When NpY₃Rb₃O₈ (R3̄m) is calculated with r²SCAN, the ab-plane effective electron mass is 9.9 m₀. We ran r²SCAN+rVV10 on C₂₀H₁₆Cl₆N₄O₄ (P1̄) and found that its m_e* at 12° from the (010) plane normal is 1.8 m₀ and its electron effective mass along a direction 6° from [100] is 2.7 m₀.